Calculated properties

Compound & Symmetry & Functional & ΔE(VB1–VB2) [eV] \\
\hline
SrBa2Sb2 & #14 & r2SCAN+rVV10 & 0.00 \\
PmNdO2S & #156 & r²SCAN & 0.00 \\
Na6PbBr8 & Fm-3m & r2SCAN+rVV10 & 0.88 \\
AuAgCs4As2 & #12 & r2SCAN+rVV10 & 0.56 \\
Pb4SeS3 & #65 & r2SCAN+rVV10 & 0.03 \\
Sc2O3 & R-3 & r²SCAN & 0.00 \\
KYMo2O8 & P-3m1 & r²SCAN & 0.00 \\
MgSiAsP & #24 & r²SCAN & 0.18 \\
NbBaSbO6 & #163 & r²SCAN & 0.13 \\
Na4Ga3Si3O12Cl & P-43n & r²SCAN & 0.00 \\
ZnGa2S4 & R-3m & r2SCAN+rVV10 & 0.05 \\
Pd2Sr3O6 & #15 & r²SCAN & 0.06 \\
BiCsTeO6 & #149 & r²SCAN & 0.02 \\
KYSeS & R3m & r2SCAN+rVV10 & 0.00 \\
C14H18F2N6O6 & #2 & r2SCAN+rVV10 & 0.02 \\
ZrTl3K3O8 & #166 & r²SCAN & 0.05 \\
In3Al13S21 & Cm & r²SCAN & 0.04 \\
CdCu2GeTeSe3 & #8 & r2SCAN+rVV10 & 0.02 \\
C13H14F2N6O2 & #2 & r2SCAN+rVV10 & 0.03 \\
Re2CuAgO8 & #12 & r2SCAN+rVV10 & 0.59 \\
BeRb2H4 & #62 & r²SCAN & 0.00 \\
Sm3SbO7 & #63 & r²SCAN & 0.06 \\
K2SrZrSe4 & P2/m & r2SCAN+rVV10 & 0.19 \\
CuBaSeF & #129 & r²SCAN & 0.00 \\